Calculated properties

SOGGA11 run on ZnIn2SnP4 in #121 finished: unit cell volume = 393.0 Å³, number of formula units Z = 2, volume per atom = 24.57 Å³
r2SCAN+rVV10 run on SrGaAlTe4 in #125 finished: unit cell volume (14 atoms) = 458.2 Å³, volume per atom = 32.73 Å³